| formula | symmetry | case | functional | remark | formation energy from the elements [eV/atom] |
|---|---|---|---|---|---|
| Pb2CdHgS3Se | R3m | 2 + 2 superlattice | optB88-vdW | doubtful: it includes the strain energy of another functional's geometry | -0.63 |
| KIrSe2 | R3m | - | DFT (LDA) | doubtful: it includes the strain energy of another functional's geometry | -0.63 |
| Be3ZnSeTe3 | R3m | - | AM05 | doubtful: it includes the strain energy of another functional's geometry | -0.39 |
| Ca2PbUO6 | R3 | - | DFT (r2SCAN) | - | -2.92 |
| Ga2Ge | P4/mmm | - | DFT (r2SCAN) | - | 0.21 |
| Mo7CS16 | Cm | - | r2SCAN+D4 | - | -0.67 |
| Cr3Sn | Pm-3n | - | hybrid DFT (HSE06) | doubtful: it includes the strain energy of another functional's geometry | 1.16 |
| KMnSnCl5 | C2/c | - | r2SCAN+U+rVV10 | - | -1.55 |
| BaNi2Zn | R-3m | - | DFT (r2SCAN) | - | -0.14 |
| CdAl4As4Se | R3m | - | r2SCAN+rVV10 | - | -0.62 |
| Hf2VSnS8 | P2/m | - | DFT (r2SCAN) | doubtful: it includes the strain energy of another functional's geometry | -1.24 |
| Ba3As2P | P-62m | - | r2SCAN+rVV10 | - | -1.29 |
| Ti3Sn7O20 | Cmmm | - | DFT (r2SCAN) | - | -2.28 |
| CuCrV4O12 | C2 | - | r2SCAN+U | - | -2.18 |
| Ir4SbAs3Te4 | Cm | - | DFT (r2SCAN) | - | -0.46 |
| GdBi3O6 | P2/c | - | r2SCAN+rVV10 | - | -1.94 |
| Fe2Si8As3P5 | P1 | P1 order with 47% unlike pairs | DFT (r2SCAN) | - | -0.19 |
| In4As3P | I-42m | - | r2SCAN+rVV10 | - | -0.36 |
| NaScCuAgCl6 | R3 | - | DFT (PBEsol) | - | -1.40 |
| Mg2MnTaO6 | P21/m | - | r2SCAN+U | - | -2.79 |
| In3Se4 | P1 | - | r2SCAN+rVV10 | - | -0.67 |
| SrPtGa | Pnma | - | DFT (r2SCAN) | - | -0.87 |
| CaAl2Se2S2 | P-4 | - | DFT (PBEsol) | - | -1.26 |
| SrMgZn3 | P42/mmc | - | DFT (r2SCAN) | - | -0.18 |